Compound  Space group  Case  Theory  Remark  Result
CdGaSbS  R3m, rhombohedral  -  r²SCAN  -  formation energy -0.50 eV/atom
WFe4Ni  F-43m, cubic  -  r²SCAN with spin–orbit coupling  -  orbital moments (spins along a, W) -0.038 μB; orbital moments (spins along a, Fe) 0.055 μB; orbital moments (spins along a, Ni) 0.019 μB
ScAlN2  P4/mmm, tetragonal  +3.6% biaxial strain in (001), no Poisson relaxation  LDA  -  energy relative to the unstrained cell 40.77 meV/atom; mean in-plane stress, positive in tension 16.72 GPa
NbFeAs  F-43m, cubic  -  HSE06  -  computed least direct gap 2.27 eV; computed band gap with spin-orbit coupling 1.35 eV
a-Hf0.64Zr0.27Si0.09O2  -  -  r²SCAN  a learned potential made the glass  static dielectric constant 18.945
Sr3AlO  Pm-3m, cubic  -  r²SCAN  -  density of states within about 0.4 eV of the Fermi level 0.658 states/eV per atom
Ni3Cu2Al4Ge2  P-3m1, trigonal  (0001) facet, spin polarisation off  r²SCAN  -  work function 5.15 eV
C13H11BrN2O  P-1, triclinic  -  r²SCAN+rVV10 shifted to the HSE06 gap  -  onset of direct absorption at 1 per μm 3.65 eV; computed onset above band gap 0.11 eV; onset of direct absorption at 10 per μm 3.66 eV; direct absorption at 589 nm 0.00 per μm; efficiency of an ideal solar cell 0.5 μm thick by direct absorption 0.7 %
LaNbB4  P6/mmm, hexagonal  -  r²SCAN  -  absorption of a small sphere in water (400 to 700 nm) 12 μm²/μm³; absorption of a small sphere in water (700 to 1350 nm) 4.3 μm²/μm³
AgUVO6  P2_1/c, monoclinic  -  r²SCAN  -  quadrupole coupling size (V) 1.72 MHz; highest NQR line (V) 0.367 MHz
CoIr2Si2  P-3m1, trigonal  -  HSE06  -  elastic constant C33 473.2 GPa; elastic constant C44 138.7 GPa; highest zone-centre vibration of the computed cell 394.9 cm⁻¹; Poisson's ratio (Hill average) 0.293; longitudinal speed of sound in a polycrystal 5.695 km/s; transverse speed of sound in a polycrystal 3.084 km/s
HfTiMoRh  P4mm, tetragonal  -  r²SCAN  -  field gradient Vzz (Ti) 0.21 ×10²¹ V/m²; field gradient's asymmetry (Ti) 0.00; quadrupole coupling size (Ti) 1.23 MHz; highest NQR line (Ti) 0.263 MHz; field gradient Vzz (Mo) 9.25 ×10²¹ V/m²; field gradient's asymmetry (Mo) 0.00